Computed values

ScAlPAs (space group I41md) was studied in PET-MAD-S 1.6 (machine-learned potential), where its volume of the unit cell equals 299.4 Å³, its number of formula units Z equals 4 and its volume per atom equals 18.71 Å³.

Mg2STe (space group R-3m) was studied in PET-OMat-S (machine-learned potential), where its volume of the unit cell (hexagonal axes) equals 265.1 Å³ and its number of formula units Z equals 3.